First-principles data

## ScZrAl4 (space group F-43m)
r²SCAN results
Sc 3d electron count per atom (filled states): 1.9
DOS-weighted average of E − EF over occupied Sc 3d states: -1.55 eV
Zr 4d electron count per atom (filled states): 3.2
DOS-weighted average of E − EF over occupied Zr 4d states: -1.63 eV
Al 3p electron count per atom (filled states): 2.3
DOS-weighted average of E − EF over occupied Al 3p states: -3.55 eV

## KF·2H2O (space group Pmc21)
r²SCAN+rVV10 results
K 3p electron count per atom (filled states): 6.0
occupied K 3p band center relative to the valence band maximum: -10.03 eV
O 2p electron count per atom (filled states): 5.1
occupied O 2p band center relative to the valence band maximum: -2.36 eV
H 1s electron count per atom (filled states): 0.4
occupied H 1s band center relative to the valence band maximum: -5.65 eV

## monoclinic rubidium plutonium hafnium telluride (Rb2PuHfTe4) (space group P2/m, #10)
r²SCAN+rVV10 results
Rb 4p electron count per atom (filled states): 6.0
DOS-weighted average of E − EF over occupied Rb 4p states: -12.73 eV
Pu 6d electron count per atom (filled states): 2.0
Pu 5f electron count per atom (filled states): 5.6
DOS-weighted average of E − EF over occupied Pu 5f states: -0.86 eV
Hf 5d electron count per atom (filled states): 2.7

## tetragonal Sr4SbAs (space group P4/mmm, #123)
r²SCAN+rVV10 results
As 4p electron count per atom (filled states): 4.9
DOS-weighted average of E − EF over occupied As 4p states: -2.93 eV

## monoclinic silver copper chloride (Ag2Cu2Cl5) (space group P21/m, #11)
r²SCAN+U+rVV10 results
Ag 4d electron count per atom (filled states): 9.9
occupied Ag 4d band center relative to the valence band maximum: -2.26 eV
Cu 3d electron count per atom (filled states): 9.6
occupied Cu 3d band center relative to the valence band maximum: -2.85 eV
Cl 3p electron count per atom (filled states): 5.6
occupied Cl 3p band center relative to the valence band maximum: -3.20 eV

## tetragonal iridium aluminum germanide (IrAl4Ge) (space group I41/amd, #141)
r²SCAN results
Ir 5d electron count per atom (filled states): 8.3
DOS-weighted average of E − EF over occupied Ir 5d states: -3.47 eV
Al 3p electron count per atom (filled states): 1.9
DOS-weighted average of E − EF over occupied Al 3p states: -4.10 eV
Ge 4s electron count per atom (filled states): 1.3
DOS-weighted average of E − EF over occupied Ge 4s states: -8.97 eV

## rhombohedral potassium cerium actinium sulfide (K4CeAc3S8) (space group R-3m, #166)
r²SCAN+rVV10 results
K 3p electron count per atom (filled states): 6.0
occupied K 3p band center relative to the valence band maximum: -14.26 eV
Ce 5d electron count per atom (filled states): 1.7
Ce 4f electron count per atom (filled states): 1.2
occupied Ce 4f band center relative to the valence band maximum: -0.26 eV
Ac 6d electron count per atom (filled states): 1.8

## orthorhombic terbium nickel carbide (Tb4Ni13C4) (space group Cmmm, #65)
r²SCAN results
Tb 5d electron count per atom (filled states): 2.3
DOS-weighted average of E − EF over occupied Tb 5d states: -2.92 eV
Ni 3d electron count per atom (filled states): 8.8
DOS-weighted average of E − EF over occupied Ni 3d states: -2.16 eV
C 2p electron count per atom (filled states): 3.5
DOS-weighted average of E − EF over occupied C 2p states: -5.58 eV

## ZrCuAs2 (space group I4/mmm)
r²SCAN results
Zr 4d electron count per atom (filled states): 3.1
DOS-weighted average of E − EF over occupied Zr 4d states: -3.45 eV
Cu 3d electron count per atom (filled states): 9.7
DOS-weighted average of E − EF over occupied Cu 3d states: -3.86 eV
As 4s electron count per atom (filled states): 1.6
DOS-weighted average of E − EF over occupied As 4s states: -12.08 eV

## Ca2Pd4Ga3Ge (space group P-4m2)
r²SCAN results
Ge 4s electron count per atom (filled states): 1.5
DOS-weighted average of E − EF over occupied Ge 4s states: -8.75 eV
Ge 4p electron count per atom (filled states): 3.0
DOS-weighted average of E − EF over occupied Ge 4p states: -3.22 eV

## monoclinic thallium lead rhodium oxide (Tl2PbRh2O6) (space group C2/m, #12)
r²SCAN results
Pb 6p electron count per atom (filled states): 0.9
occupied Pb 6p band center relative to the valence band maximum: -4.97 eV
Rh 4d electron count per atom (filled states): 7.3
occupied Rh 4d band center relative to the valence band maximum: -2.25 eV
O 2p electron count per atom (filled states): 4.8
occupied O 2p band center relative to the valence band maximum: -3.83 eV

## GdRhIn2 (space group Cmcm)
r²SCAN results
Gd 5d electron count per atom (filled states): 2.1
DOS-weighted average of E − EF over occupied Gd 5d states: -2.48 eV
Gd 4f electron count per atom (filled states): 7.1
DOS-weighted average of E − EF over occupied Gd 4f states: -5.61 eV
Rh 4d electron count per atom (filled states): 8.4
DOS-weighted average of E − EF over occupied Rh 4d states: -2.30 eV

## Ta6W5Al (space group Immm)
r²SCAN results
Ta 5d electron count per atom (filled states): 4.0
DOS-weighted average of E − EF over occupied Ta 5d states: -2.22 eV
W 5d electron count per atom (filled states): 5.0
DOS-weighted average of E − EF over occupied W 5d states: -2.07 eV
Al 3p electron count per atom (filled states): 2.4
DOS-weighted average of E − EF over occupied Al 3p states: -3.11 eV

## hexagonal scandium carbide (Sc2C) (space group P63/mmc, #194)
r²SCAN results
Sc 3d electron count per atom (filled states): 1.7
DOS-weighted average of E − EF over occupied Sc 3d states: -1.92 eV
C 2p electron count per atom (filled states): 3.5
DOS-weighted average of E − EF over occupied C 2p states: -2.44 eV

## CsAu2AsS4 (space group I222)
r²SCAN+rVV10 results
As 4p electron count per atom (filled states): 2.7
S 3p electron count per atom (filled states): 4.6
occupied S 3p band center relative to the valence band maximum: -2.94 eV

## Rb2CuMgCl5 (space group Cmc21)
r²SCAN+rVV10 results
Rb 4p electron count per atom (filled states): 6.0
occupied Rb 4p band center relative to the valence band maximum: -11.02 eV
Cu 3d electron count per atom (filled states): 9.9
occupied Cu 3d band center relative to the valence band maximum: -0.80 eV
Cl 3p electron count per atom (filled states): 5.7
occupied Cl 3p band center relative to the valence band maximum: -4.07 eV